Computed values

formula  symmetry  theory  remark  energy of mixing from Zr3TiTe8 and Sn3TiTe8 in the R-3m structure [meV/atom]
ZrSn2TiTe8  C2/m  SCAN+rVV10  doubtful: it includes the strain energy of another functional's geometry  9.028